Calculated properties

compound; space group; method; result
monoclinic Ba₂NPZn; P2₁/m, no. 11; r²SCAN+rVV10; "root-mean-square displacement of Ba along one axis at 298 K 0.101 Å; root-mean-square displacement of Zn along one axis at 298 K 0.098 Å; root-mean-square displacement of P along one axis at 298 K 0.102 Å; root-mean-square displacement of N along one axis at 298 K 0.109 Å"
orthorhombic HgTe₂Zn; Pmn2₁, no. 31; r²SCAN+rVV10; "root-mean-square displacement of Hg along one axis at 298 K 0.203 Å; root-mean-square displacement of Zn along one axis at 298 K 0.148 Å; root-mean-square displacement of Te along one axis at 298 K 0.143 Å"